Computed values

monoclinic InAl3N4 (Cm)
functional: r2SCAN meta-GGA
lattice thermal conductivity in its best direction at 300 K by the Boltzmann equation in r2SCAN: 109.17 W/(m K)
rise in the lattice thermal conductivity in r2SCAN at 300 K with one isotope of each element: 0.49 %

monoclinic HgS (mercuric sulfide) (C2/c), temperature: 300
functional: r2SCAN+rVV10
lattice thermal conductivity in its best direction at 300 K by the Boltzmann equation in r2SCAN: 2.67 W/(m K)
mean lattice thermal conductivity with one isotope of each element at 300 K by the Boltzmann equation in r2SCAN: 1.45 W/(m K)
share of the heat-carrying phonons' scattering that is by four-phonon collisions at 300 K by the Boltzmann equation in r2SCAN: 33.3 %
free path beyond which half of the heat is carried at 300 K by the Boltzmann equation in r2SCAN: 4.8 nm
lattice thermal conductivity along a at 300 K by the Boltzmann equation in r2SCAN: 1.08 W/(m K)
lattice thermal conductivity along b at 300 K by the Boltzmann equation in r2SCAN: 0.94 W/(m K)

orthorhombic In4AsP3 (Amm2)
functional: r2SCAN meta-GGA
lattice thermal conductivity in its best direction at 300 K by the Boltzmann equation in r2SCAN: 37.80 W/(m K)

CuCd2InSe4 (I-42m)
functional: r2SCAN meta-GGA
lattice thermal conductivity in its best direction at 300 K by the Boltzmann equation in r2SCAN: 6.02 W/(m K)

inverse perovskite Ca3SnO
functional: r2SCAN meta-GGA
lattice thermal conductivity in its best direction at 300 K by the Boltzmann equation in r2SCAN: 6.97 W/(m K)

monoclinic AgGa2Si2As5 (C2), temperature: 300, grain: 50
functional: r2SCAN meta-GGA
lattice thermal conductivity in its best direction at 300 K by the Boltzmann equation in r2SCAN: 8.42 W/(m K)
mean lattice thermal conductivity with one isotope of each element at 300 K by the Boltzmann equation in r2SCAN: 8.37 W/(m K)
share of the heat-carrying phonons' scattering that is by four-phonon collisions at 300 K by the Boltzmann equation in r2SCAN: 9.1 %
free path beyond which half of the heat is carried at 300 K by the Boltzmann equation in r2SCAN: 234.7 nm
lattice thermal conductivity along a at 300 K by the Boltzmann equation in r2SCAN: 8.29 W/(m K)
lattice thermal conductivity along b at 300 K by the Boltzmann equation in r2SCAN: 8.29 W/(m K)

rhombohedral LaGa(BO3)2 (R-3), temperature: 300
functional: r2SCAN meta-GGA
lattice thermal conductivity in its best direction at 300 K by the Boltzmann equation in r2SCAN: 4.56 W/(m K)
mean lattice thermal conductivity with one isotope of each element at 300 K by the Boltzmann equation in r2SCAN: 4.20 W/(m K)
share of the heat-carrying phonons' scattering that is by four-phonon collisions at 300 K by the Boltzmann equation in r2SCAN: 10.4 %
free path beyond which half of the heat is carried at 300 K by the Boltzmann equation in r2SCAN: 14.0 nm
lattice thermal conductivity along a at 300 K by the Boltzmann equation in r2SCAN: 4.56 W/(m K)
lattice thermal conductivity along b at 300 K by the Boltzmann equation in r2SCAN: 4.56 W/(m K)

tetragonal GaN (gallium(III) nitride) (P42/mnm)
functional: r2SCAN meta-GGA
lattice thermal conductivity in its best direction at 300 K by the Boltzmann equation in r2SCAN: 197.92 W/(m K)